1. CaMnGe (calcium manganese germanide) [Pnma, no. 62]: r²SCAN unit-cell volume 252.2 Å³, number of atoms in the cell 12